Li2V2Se3S (space group P3m1, trigonal)
functional: DFT-r2SCAN
volume of the unit cell: 137.0 Å³
number of formula units Z: 1

TaRu5Si4 (space group P4/mmm, tetragonal)
functional: GAM
volume of the unit cell (Z = 1): 127.8 Å³

Ti2Si3Se (space group Cmcm, orthorhombic)
functional: DFT-r2SCAN
volume of the unit cell (Z = 4): 390.0 Å³

Nb10Cr (space group C2/m, monoclinic)
functional: DFT-PBEsol
volume of the unit cell (Z = 2): 372.7 Å³
volume per atom: 16.94 Å³

TiTa3C4 (space group Pm-3m)
functional: DFT-r2SCAN
volume of the unit cell: 87.12 Å³
number of atoms in the cell: 8

RbSb(BF4)F3 (space group P21)
functional: DFT-r2SCAN
volume of the unit cell: 390.6 Å³
number of formula units Z: 2

Ba2Au6Tl3In3 (space group Pm, monoclinic)
functional: DFT-r2SCAN
volume of the unit cell (14 atoms): 355.5 Å³
volume per atom: 25.40 Å³

CaScAl6 (space group P4/mmm, tetragonal)
functional: PET-OMat-S (machine-learned potential)
volume of the unit cell (Z = 1): 148.3 Å³
volume per atom: 18.53 Å³